First-principles data

Crystal	Symmetry	Method	Interband ε_2 averaged over 800–2500 nm
D023 HfAl3	I4/mmm	r2SCAN	26